Ru3FeTa4 (I4/mmm) was studied in DFT (r2SCAN), where its interband ε_2 at 3 eV equals 24 and its interband ε_2 at 5 eV equals 15.

Within optPBE-vdW, Sn2GaY2 (C2/m) is found to have a DOS within ~0.4 eV of E_F of 0.544 states/eV per atom.

PaRb2F7(20-1) (C2/c) (terminated by half a plane of F over half a plane of F and F, from the bulk band edges) was studied in hybrid DFT (HSE06), where its surface electron affinity equals 3.9 eV.

Rb6H5Cl (C2/m) was studied in hybrid DFT (HSE06), where its calculated E_g (direct) equals 4.40 eV and its calculated E_gap with SO coupling equals 4.40 eV.

Heusler SnCo2Sc was studied in DFT (r2SCAN), where its magnetization M equals 0.0 Bohr magnetons per atom. Experiment gives it a saturation moment per atom of 0.255 μB (at 4.2 or 5 K).

TiSn7O16 (Immm) was studied in DFT (r2SCAN), where its enthalpy of formation equals -2.0 eV per atom.

NiCoLa2C (P4/mmm) was studied in DFT (r2SCAN), where its Re(ε) at 633 nm equals -3.0 and its imaginary relative permittivity (2nk) at 633 nm equals 21.

Within r²SCAN+rVV10, Cs2RbTlCl4 (P2/m) is found to have a distance to the convex hull of 36 meV/atom, an atomization energy per atom of 3.26 eV per atom, a crystallographic density D_x of 3.89 g cm⁻³ and a ΔE_f with SOC of -1.986 eV per atom.

Within DFT (r2SCAN), GaCd2LiO4 (I-4) is found to have a calculated E_g (direct) of 1.53 eV.

Within DFT (r2SCAN), α-germanium nitride (T/K = 600) is found to have a lattice component of thermal conductivity (κ_l) of 20 W m-1 K-1, a monoisotopic lattice thermal conductivity of 21 W m-1 K-1, a phonon thermal conductivity for a grain size of 100 nm of 9.6 W m-1 K-1, a phonon thermal diffusivity of 6.9 mm²/s, an isochoric heat capacity per unit volume of 2.92 MJ/(m³ K) and a heat-capacity-weighted relative anharmonic linewidth (% of phonon frequency) of 0.54.

Within HSE06+BSE, beta-CuCNS (R3m) is found to have an E_B of the lowest-lying direct exciton of 0.418 eV, a lowest optically allowed excitonic transition energy of 3.254 eV and a 589 nm refractive index with excitonic contributions included of 2.321.

Bi2Se3 (P21/m) was studied in r²SCAN+rVV10, where its F_vib(50 K) equals 17 meV/atom, its F_vib(100 K) equals 9 meV/atom, its F_vib(200 K) equals -22 meV/atom, its F_vib(298 K) equals -64 meV/atom, its F_vib(600 K) equals -239 meV/atom and its F_vib(1000 K) equals -532 meV/atom.